First-principles data

Sc2PtZn3 (space group #69) was studied in r2SCAN, where its optical reflectivity R at 450 nm equals 47 %, its optical reflectivity R at 550 nm equals 50 %, its optical reflectivity R at 633 nm equals 60 % and its optical reflectivity R at 650 nm equals 61 %. Within r2SCAN, CaLa2Pd4As4 (space group #47) is found to have an optical reflectivity R at 450 nm of 44 %, an optical reflectivity R at 550 nm of 40 %, an optical reflectivity R at 633 nm of 40 % and an optical reflectivity R at 650 nm of 41 %.